First-principles data

formula & symmetry & method & result \\
\hline
AgHg$_2$AlS$_4$ & I-42m, #121 & PET-OMat-S (machine-learned potential) & conventional cell volume 387.2 Å³; number of formula units Z 2 \\
Y4BS3 & Cmmm & r2SCAN & conventional cell volume (Z = 2) 335.5 Å³ \\
CsTi$_3$Te$_3$ & P6$_3$/m, #176 & r2SCAN & conventional cell volume (14 atoms) 450.0 Å³ \\
Ti$_2$Ru$_3$IrAl$_2$ & P4/mmm, #123 & PBEsol & conventional cell volume 109.6 Å³; number of formula units Z 1 \\
ZnRu2O4 & Fd-3m & r2SCAN & conventional cell volume 616.6 Å³; number of atoms in the cell 56 \\
Mg$_3$WRh$_4$ & I4/mmm, #139 & r2SCAN & conventional cell volume 235.4 Å³; number of atoms in the cell 16 \\
Zr3TiPd12 & P-3m1 & r2SCAN+SOC & conventional cell volume (16 atoms) 251.1 Å³ \\
RbMgAlS$_3$ & C222$_1$, #20 & r2SCAN+rVV10 & conventional cell volume 630.7 Å³; number of formula units Z 4; volume per atom 26.28 Å³ \\